Computed values

## B1 InSb
PBEsol results
unit-cell volume: 217.7 Å³
number of atoms in the cell: 8

## Al$_{2}$CuNb in #123
LDA results
unit-cell volume (Z = 1): 56.88 Å³

## Ca$_{5}$O$_{2}$Sb$_{2}$ in #55
r2SCAN results
unit-cell volume (Z = 2): 419.6 Å³

## Ag$_{2}$Al$_{2}$Mg in #2
MACE-MPA-0 (machine-learned potential) results
remark: doubtful
unit-cell volume (Z = 1): 89.21 Å³